Computed values

We ran DFT (r2SCAN) on Ba3RhC3N3 (P63/m) and found that its effective longitudinal optical phonon frequency is 32 meV.

When InAgP2Se6 (P-31c) is calculated with r²SCAN+rVV10 and r²SCAN, the effective longitudinal optical phonon frequency is 18 meV.

When VDyO4 (I41/a) is calculated with DFT (r2SCAN), the effective longitudinal optical phonon frequency is 63 meV.

We ran DFT (r2SCAN) on chalcopyrite MgSiP2 (I-42d) and found that its effective longitudinal optical phonon frequency is 55 meV.

We ran DFT (r2SCAN) on Sn7TiO16 (Immm) and found that its effective longitudinal optical phonon frequency is 73 meV.

We ran r²SCAN+rVV10 and r²SCAN on Bi4Au3Y3 (I-43d) and found that its effective longitudinal optical phonon frequency is 14 meV.

We ran DFT (r2SCAN) on BeP2 (P41212) and found that its effective longitudinal optical phonon frequency is 67 meV.

When WMgSrBaO6 (F-43m) is calculated with DFT (r2SCAN), the effective longitudinal optical phonon frequency is 63 meV.

We ran DFT (r2SCAN) on chalcopyrite SnZnN2 and found that its effective longitudinal optical phonon frequency is 73 meV.

When Hf3Sr2S8 (C2/m) is calculated with r²SCAN+rVV10 and r²SCAN, the effective longitudinal optical phonon frequency is 35 meV.

When TmBi2O4Cl (P4/mmm) is calculated with DFT (r2SCAN), the effective longitudinal optical phonon frequency is 48 meV.

We ran r²SCAN+rVV10 and r²SCAN on InAsS3 (Cmc21) and found that its effective longitudinal optical phonon frequency is 29 meV.

We ran DFT (r2SCAN) on Ga7BN8 (Cm) and found that its effective longitudinal optical phonon frequency is 91 meV.

When YSiS3 (P21/c) is calculated with DFT (r2SCAN), the effective longitudinal optical phonon frequency is 31 meV.

We ran r²SCAN+rVV10 and r²SCAN on BaTeS3 (Pna21) and found that its effective longitudinal optical phonon frequency is 26 meV.

We ran r²SCAN+rVV10 and r²SCAN on Sn2TeS6 (P-31m) and found that its effective longitudinal optical phonon frequency is 32 meV.